Simulation summary

Crystal, Space group, Method, Result
SbBr4Cl, Pmmn, r2SCAN+D4, volume of the unit cell (Z = 2) 429.1 Å³
CaYIn, P63/mmc, r2SCAN, volume of the unit cell (6 atoms) 175.0 Å³
Sr2S3, "P-1, No. 2", AM05, volume of the unit cell 128.3 Å³; number of atoms in the cell 5
bismuth selenide, "C2/m, No. 12", rVV10, volume of the unit cell 299.6 Å³; number of formula units Z 2
TaMo3, "Pm-3m, No. 221", MACE-MPA-0 (machine-learned potential), volume of the unit cell 68.15 Å³; number of formula units Z 1; volume per atom 17.04 Å³
Ba2Pt3, "P-3m1, No. 164", r2SCAN, volume of the unit cell (5 atoms) 172.8 Å³
Tl2Se2O5, "P1, No. 1", r2SCAN, volume of the unit cell 183.7 Å³; number of atoms in the cell 9
Rb2PtTe2, "Immm, No. 71", PET-OMat-S+D3(BJ) (machine-learned potential), volume of the unit cell 341.2 Å³; number of atoms in the cell 10
Sc2YN3, P-3m1, SevenNet-0 (machine-learned potential), volume of the unit cell (6 atoms) 75.78 Å³; volume per atom 12.63 Å³
PdAgSn2, P-3m1, r2SCAN, volume of the unit cell (Z = 1) 86.18 Å³
Y2PtAu, "Amm2, No. 38", HSE06, volume of the unit cell (8 atoms) 184.3 Å³
CdZn4SSe4, "Imm2, No. 44", PET-MAD-S 1.6 (machine-learned potential), volume of the unit cell (20 atoms) 463.6 Å³
zinc telluride, "P6_3/mmc, No. 194", HSE06, volume of the unit cell 95.28 Å³; number of formula units Z 2; volume per atom 23.82 Å³
Sr2Ag4Ga2SnSi, "C2, No. 5", optPBE-vdW, volume of the unit cell (20 atoms) 465.6 Å³
La4Ni2Zn3, "C2/m, No. 12", r2SCAN, volume of the unit cell (18 atoms) 415.3 Å³
Ga2InN3, "I-4m2, No. 119", r2SCAN, volume of the unit cell (Z = 2) 152.8 Å³; volume per atom 12.73 Å³
PbHg2SeTe2, "Cm, No. 8", r2SCAN, volume of the unit cell 435.7 Å³; number of formula units Z 2
gold(I) iodide, "P-31m, No. 162", r2SCAN+rVV10, volume of the unit cell 408.8 Å³; number of formula units Z 6
Pd5Se8, P-1, r2SCAN, volume of the unit cell 649.2 Å³; number of atoms in the cell 26
delta-AuSn, P63/mmc, r2SCAN, volume of the unit cell (Z = 2) 92.16 Å³; volume per atom 23.04 Å³
CoBe3Al2, R3m, r2SCAN, volume of the unit cell (hexagonal axes) 185.0 Å³; number of atoms in the cell 18; volume per atom 10.28 Å³
CaZrZn2, "P4/mmm, No. 123", r2SCAN, volume of the unit cell 83.60 Å³; number of atoms in the cell 4; volume per atom 20.90 Å³
rhombohedral lanthanum aluminate, -, PBEsol, "volume of the unit cell (hexagonal axes, Z = 6) 323.9 Å³"
GeO, Pca21, r2SCAN+rVV10, volume of the unit cell 126.2 Å³; number of formula units Z 4; volume per atom 15.77 Å³
Sr2PtI, "P2_1/m, No. 11", PBEsol, volume of the unit cell (8 atoms) 252.0 Å³; volume per atom 31.51 Å³
Co3RhSi8, "Pm-3m, No. 221", r2SCAN, volume of the unit cell 156.9 Å³; number of formula units Z 1; volume per atom 13.07 Å³
2H-niobium disulfide, -, rVV10, volume of the unit cell 121.1 Å³; number of formula units Z 2
Y3ReO7, "C222_1, No. 20", r2SCAN, volume of the unit cell (Z = 4) 579.0 Å³
fluorite-type platinum dialuminide, -, PBE, volume of the unit cell (12 atoms) 213.2 Å³
Mg2NbN3, "Cc, No. 9", r2SCAN, volume of the unit cell (Z = 4) 252.7 Å³
Ta5NbO15, "P1, No. 1", PBEsol, volume of the unit cell (Z = 1) 266.9 Å³
Tl2ZrSe3, "P2_1/m, No. 11", PET-OMAD-S (machine-learned potential), volume of the unit cell (Z = 2) 325.2 Å³